compound	symmetry	theory	result
trigonal Bi2FeO6	P321, No. 150	r2SCAN+U	unit cell volume (27 atoms) 348.8 Å³; volume per atom 12.92 Å³
Cs2(SH)(SeH)	Pm	r2SCAN+rVV10	unit cell volume 186.6 Å³; number of formula units Z 1